Computed values

rhombohedral Al2Hf3N6 (#166) was studied in r2SCAN+rVV10, where its mean surface energy of the equilibrium shape equals 1.64 J/m², its share of the equilibrium shape on its main form of face equals 44 %, its flatness of the equilibrium shape equals 1.85, its elongation of the equilibrium shape equals 1, its sphericity of the equilibrium shape equals 0.86 and its formation energy of a 5 nm particle equals -1.577 eV per atom.

Within r2SCAN+rVV10, monoclinic KUSe4 (#12) is found to have a mean surface energy of the equilibrium shape of 0.41 J/m², a share of the equilibrium shape on its main form of face of 32 %, a flatness of the equilibrium shape of 1.15, an elongation of the equilibrium shape of 1.41, a sphericity of the equilibrium shape of 0.87 and a formation energy of a 5 nm particle of -1.091 eV per atom.